First-principles data

Formula & Symmetry & Case & Theory & Remark & Result \\
\hline
RhCuTe4 & P2/m & at 2 GPa & DFT-PBEsol & - & lowest optical phonon at the zone centre (negative if imaginary) 70.88 cm⁻¹ \\
FeTa3(PO4)6 & R3 & - & r2SCAN+U & - & elastic constant (C15) -2.0 GPa \\
3R-Lu2CCl2 & - & - & HSE06 + SOC & - & undoped Seebeck coefficient (900 K) -610 μV/K \\
Co4RhGa5 & P4/mmm & - & DFT-r2SCAN & metallic, and in good metals electrons carry most of the heat & bulk over shear modulus 2.07; longitudinal sound speed 5.75 km/s; transverse sound speed 3.12 km/s; mean sound speed 3.48 km/s; Debye temperature 452 K; minimum lattice thermal conductivity 1.3 W/(m K) \\
Zr3TiIn4Si6Te2 & P21/m & - & r2SCAN+rVV10 & - & density 6.16 g/cm³; cohesive energy 4.77 eV/atom; states at Fermi level 0.29 per eV per atom \\
NiFe2S4 & Fd-3m & - & DFT-HSE06 & - & calculated band gap 0.0 eV \\
CuIn2Se4 & C2/m & - & r2SCAN+rVV10 & - & interband ε2 (0.5 eV) 6.0; interband ε2 (0.75 eV) 6.8; interband ε2 (1 eV) 8.8; interband ε2 (1.25 eV) 6.2; interband ε2 (1.5 eV) 5.8; interband ε2 (2 eV) 4.0 \\
Cs2YPuS4 & P2/m & - & r2SCAN+rVV10 & - & mean Bader basin volume (Cs) 35.6 Å³; mean Bader basin volume (Y) 14.9 Å³; mean Bader basin volume (Pu) 20.8 Å³; mean Bader basin volume (S) 32.1 Å³ \\
Na3AmF8 & I4/mmm & - & DFT-r2SCAN & - & electron mass (in the ab plane) 7.9 m_e; electron mass (along c) 13 m_e \\
hexagonal yttrium diboride (10-11) contact on cubic indium phosphide (110) & - & - & r2SCAN+rVV10 with HSE06 band edges & this method failed a lab check: a barrier's change between two metals on one substrate & electron barrier 0.344 eV; hole barrier 1.04 eV \\
LaZnB5O10 & P21/c & (10-1) surface, ending in O over B (out of BO2), 2 O (out of BO2) and O, from the bulk band edges & DFT-HSE06 & - & surface ionization energy 8.6 eV \\
CaCu4ZnGa2 & R-3m & - & DFT-r2SCAN & - & energy of formation -0.2 eV per atom \\